Calculated properties

Crystal & Symmetry & Case & Functional & Remark & Result \\
\hline
CsBSe$_{3}$ & P2$_{1}$/c & - & r2SCAN+rVV10 & - & energy above hull 0.0 meV/atom; cohesive energy 3.74 eV/atom; density 4.48 g/cm³ \\
Y$_{6}$WO$_{12}$ & R$\bar{3}$ & substitutional Nb on the W site & DD-RSH-CAM & - & transition level above valence band (+1/-1) 1.68 eV; transition level below conduction band (+1/-1) 4.11 eV \\
In$_{4}$Ge & C2/m & - & r2SCAN meta-GGA & - & bulk modulus 44 GPa \\
Na$_{2}$LiCa$_{6}$N$_{3}$Se$_{3}$ & C2/m & - & r2SCAN meta-GGA & - & density 3.186 g/cm³; mean distance to the nearest neighbour 2.415 Å; lattice constant a 11.05 Å; lattice constant b 6.747 Å; lattice constant c 8.033 Å; β of the conventional cell 94.86 ° \\
Mg2Si5O12 & P2/c & - & r2SCAN, of the electrons alone, at long wavelengths & - & birefringence 0.013; refractive index 1.605 \\
Ba$_{2}$SrO$_{3}$ & Fddd & (102) surface plane, outermost layer BaSrO$_{2}$, subsurface Ba$_{2}$O$_{2}$ & r2SCAN meta-GGA & - & surface energy 0.56 J/m² \\
monoclinic HfO$_{2}$ & P2$_{1}$/c & substitutional Y on the Hf site next to substitutional N on the O site & r2SCAN meta-GGA & N_O(+5) may not be converged & binding energy (positive if they attract) (N_O(+5) + Y_Hf(-1) → N_O–Y_Hf(+4)) 1.33 eV \\
USiS & P4/nmm & +1.6% biaxial strain in the (001) plane & DFT-LDA & - & calculated band gap 0.00 eV \\
Fe14ZnGa & Cmmm & - & r2SCAN with spin–orbit coupling & - & spin magnetisation 2.22 T \\
Ce$_{12}$Re$_{5}$C$_{15}$ & P$\bar{6}$2m & - & r2SCAN meta-GGA & - & mean Bader charge (Ce) 1.62 e; mean Bader charge (Re) 0.27 e; mean Bader charge (C) -1.39 e \\
KCuC$_{2}$ & P4$_{2}$/mmc & - & r2SCAN meta-GGA & - & nearest neighbours (C–C) 1.25 Å; nearest neighbours (Cu–C) 1.82 Å; nearest neighbours (K–C) 3.15 Å \\
SrGa2(P2O7)2 & P-1 & - & r2SCAN meta-GGA & without LO-TO splitting & highest zone-center phonon frequency 1242 cm⁻¹ \\
α-BaZr(PO$_{4}$)$_{2}$ & - & - & r2SCAN meta-GGA & - & mean Bader charge (Ba) 1.73 e; mean Bader charge (Zr) 2.80 e; mean Bader charge (P) 3.89 e; mean Bader charge (O) -1.54 e \\
YSc$_{2}$AlC & P4/mmm & substitutional Zr on the Y site, 1 in 8 & optB88-vdW & doubtful: the average over energy may be far from the value at the Fermi level itself, and can even change the other way & density of states within about 0.4 eV of the Fermi level 0.358 states/eV per atom \\
Y$_{2}$RhPtIn$_{4}$ & Amm2 & - & r2SCAN meta-GGA & - & volume 21.9 Å³ per atom \\
CaCu$_{2}$In$_{4}$ & Pnma & - & r2SCAN meta-GGA & - & mean Bader charge (Ca) 1.35 e; mean Bader charge (Cu) -0.53 e; mean Bader charge (In) -0.07 e \\